When the zirconium titanium niobium nitride ZrTiNb2N4 [Pmm2] is calculated with MACE-MPA-0 (machine-learned potential), the unit-cell volume is 86.74 Å³ and the number of formula units Z is 1.
When Ti6IrCo intermetallic [I4/mmm] is calculated with r2SCAN, the unit cell volume (16 atoms) is 249.3 Å³.